{"formula": "TlScTe2", "sg": "R-3m", "case": "temperature: 600, bands: hse06, doping: 20", "xc": "r²SCAN's bands fitted to HSE06's (with spin-orbit coupling)", "E_g used (HSE06+SOC, < 0 for band overlap) [eV]": 0.36}